Calculated properties

Q: What does MACE-MPA-0 (machine-learned potential) give for Ti2PbCaO6 [P4/mmm]?
A: The cell volume V (10 atoms) is 121.3 Å³.

Task: estimate the rev-vdW-DF2 result for η-carbide-type Ni2Ti4O.
Answer: cell volume V (Z = 16) 1425 Å³ and volume per atom 12.72 Å³

Q: What does r2SCAN+U give for SrGe2VO7 [C2]?
A: The cell volume V is 276.8 Å³ and the number of atoms in the cell is 22.

Task: estimate the BLYP result for ZnPbSSe [R3m].
Answer: cell volume V (hexagonal axes) 338.8 Å³ and number of atoms in the cell 12

Q: What does r2SCAN meta-GGA give for PdKSb [Cmcm]?
A: The cell volume V is 317.3 Å³ and the number of atoms in the cell is 12.

Task: estimate the DFT (PBEsol) result for AgSc [Cmcm].
Answer: cell volume V (8 atoms) 157.8 Å³ and volume per atom 19.73 Å³

Task: estimate the r2SCAN+rVV10 result for W10Ta5Rb4N20 [Amm2].
Answer: cell volume V 929.0 Å³ and number of formula units Z 2

Q: What does r2SCAN meta-GGA give for Fe2Pd2Pt5 [C2/m]?
A: The cell volume V is 264.6 Å³, the number of atoms in the cell is 18 and the volume per atom is 14.70 Å³.

Task: estimate the DFT (PBE) result for elpasolite cesium sodium lanthanum chloride.
Answer: cell volume V (40 atoms) 1395 Å³

Q: What does r2SCAN+U give for RhFeSbO6 [P-31c]?
A: The cell volume V is 195.8 Å³ and the number of formula units Z is 2.

Q: What does WC give for SnSi3 [P3m1]?
A: The cell volume V is 93.12 Å³, the number of formula units Z is 1 and the volume per atom is 23.28 Å³.

Q: What does r2SCAN meta-GGA give for Mn2Ca2N3 [C2/m]?
A: The cell volume V is 186.2 Å³ and the number of atoms in the cell is 14.